We ran r²SCAN+rVV10 on the tin(101)/niobium-tin(110) interface and found that its work of separation is 3.50 J/m^2, its minimum interfacial distance is 2.77 Å and its CPD is 0.469 eV.